crystal  symmetry  case  functional  volume per atom [Å³ per atom]
Zn2HgGe3As6  C2  -  r2SCAN  23.5
Pd4Zn2AgSn  P4/mmm  -  HSE06  15.7
CoAl4Cu3  P3m1  -  PET-OMat-S (machine-learned potential)  13.4
Ag4Al  Immm  at a pressure of 15 GPa  HSE06  15.3
SrMnSeO6  P312  -  TM  12.6
Al7HfTa16O48  Fmmm  -  r2SCAN  10.9
Hg4SSe2Te  R3m  -  Stillinger-Weber (force field)  28.6
HfV2N  P4/nmm  -  PET-OMAD-S (machine-learned potential)  12.5